Computed values

tetragonal Rb3Cd2Cl7 (I4/mmm) was studied in r2SCAN+rVV10, where its formation energy equals -1.90 eV per atom.
Within r2SCAN, the (121) orthorhombic Er3Ni4Ge4 surface (Immm) (without spin polarization) is found to have a work function of 3.92 eV.
triclinic SrBi5O9 (P1) was studied in r2SCAN+rVV10 (remark: the magnetic order is undecided), where its magnetic moment equals 0.00 μB per atom.
monoclinic BaMo2TeO9 (P2_1) was studied in r2SCAN, where its energy above hull equals 4 meV/atom, its cohesive energy equals 5.32 eV/atom, its density equals 5.41 g/cm³ and its formation energy with spin-orbit coupling equals -2.149 eV/atom.
Bi2Te2O7 (C2/m) was studied in r2SCAN, where its electrons per atom (filled shells, Te 5p) equals 1.9, its band centre from the valence band top (filled shells, Te 5p) equals -4.45 eV, its electrons per atom (filled shells, O 2p) equals 5.0 and its band centre from the valence band top (filled shells, O 2p) equals -2.83 eV.
KCdSnBr5 (C2/c) was studied in r2SCAN+rVV10, where its field gradient Vzz (Sn) equals -7.88 ×10²¹ V/m² and its field gradient's asymmetry (Sn) equals 0.14.
Within r2SCAN+SOC, Sc2Se2S (C2/m) (remark: The undoped crystal's own electrons and holes change the coefficient by 10 μV/K or more up to 10¹⁸ per cm³ at 900 K, and the second set's often at heavier doping and lower temperature too. Those values hang on the gap, and on giving electrons and holes the same relaxation time. r2SCAN usually makes a gap too narrow. HSE06 gives these bands a gap of 1.41 eV) is found to have a undoped carriers of each sign (600 K) of 9.6e+15 per cm³ and a undoped carriers of each sign (900 K) of 3.7e+17 per cm³.
Within r2SCAN+U, monoclinic NaNi(SO4)F·2H2O (P2_1/m) (remark: without LO-TO splitting) is found to have a highest zone-center phonon of 3596 cm⁻¹.
orthorhombic Mg2CdZn2Se5 (Imm2) was studied in r2SCAN, where its powder d equals 11.2 pm/V, its largest d with pump and harmonic polarised alike equals 16.2 pm/V and its Miller ratio equals 0.129 pm/V.
Within r2SCAN, tetragonal Ni5Ga2Si (I4/mmm) is found to have an elastic constant (C11) of 281 GPa, an elastic constant (C12) of 135 GPa, an elastic constant (C13) of 184 GPa, an elastic constant (C33) of 240 GPa, an elastic constant (C44) of 109 GPa and an elastic constant (C66) of 99.7 GPa.
Within r2SCAN, 2H β-CuCNS (remark: doubtful: two programs disagree under PBEsol) is found to have a lowest optical phonon at the zone centre (negative if imaginary) of 26.52 cm⁻¹.
tetragonal NaHSeO4 (I-4) was studied in SevenNet-l3i5 (machine-learned potential), where its lowest optical phonon at the zone centre (negative if imaginary) equals -1226 cm⁻¹.
β-GaS (P6_3/mmc) ([1-100]–[0001] shear strain: +1.2%) was studied in r2SCAN+D3(BJ), where its lowest optical phonon at the zone centre (negative if imaginary) equals 21.47 cm⁻¹.
monoclinic Tl3InGa2I6 (C2/m) was studied in r2SCAN+rVV10, where its energy above hull equals 84 meV/atom, its cohesive energy equals 2.55 eV/atom, its density equals 5.75 g/cm³ and its formation energy with spin-orbit coupling equals -0.466 eV/atom.
Within r2SCAN, tetragonal Zr4Co (I4/m) is found to have a mean field temperature of 371 K, a Curie Weiss temperature of 371 K and a magnon bandwidth of 187 meV.
the (100) orthorhombic Ir2Te3Se3 surface (Pmn2_1) was studied in r2SCAN+rVV10, where its surface energy equals 0.71 J/m².